Task: estimate the r2SCAN meta-GGA result for Mg5 Si3 (#130).
Answer: density of states at the Fermi level 0.26 per eV per atom

Task: estimate the r2SCAN meta-GGA result for Bi2 O7 Pb2 (#46).
Answer: E_form -1.07 eV atom⁻¹

Q: What does r2SCAN meta-GGA give for Pd3 Sc1 Sn2 (#65)?
A: The orbital-resolved DOS at EF for Sc 3d (eV⁻¹ per Sc atom) is 0.56, the orbital-resolved DOS at EF for Pd 4d (eV⁻¹ per Pd atom) is 0.18, the orbital-resolved DOS at EF for Sn 5s (eV⁻¹ per Sn atom) is 0.14 and the orbital-resolved DOS at EF for Sn 5p (eV⁻¹ per Sn atom) is 0.37.

Q: What does HSE06 hybrid DFT give for Br2 Cl2 K1 Nb1 O1 (#5)?
A: The calculated E_gap is 2.97 eV.

Q: What does r2SCAN meta-GGA give for Ni1 S1 Sc2 (#63)?
A: The reflectivity (450 nm) is 40 %, the reflectivity (550 nm) is 43 %, the reflectivity (633 nm) is 50 % and the reflectivity (650 nm) is 51 %.

Task: estimate the r2SCAN+SOC result for Cu2 Hg1 Se2 Sn1 Te2 (#42) (-0.5% uniaxial deformation along [010]).
Answer: D(E) averaged from about 0.2 eV below to about 0.2 eV above EF 0.066 states/eV per atom

Q: What does MACE-MPA-0 (machine-learned potential) give for SrCa3Rh (P-1) (remark: without LO-TO splitting)?
A: The highest phonon wavenumber at q = 0 (without LO–TO splitting) is 210 1/cm.

Task: estimate the r2SCAN + SOC result for C8H5MnO3 (P21/c).
Answer: spin-orbit-induced spin splitting in the valence band 0.00 meV, k-linear spin-splitting coefficient of the valence band 0.00 eV Å, spin splitting of the conduction band 0.00 meV and CB spin-splitting coefficient α 0.00 eV Å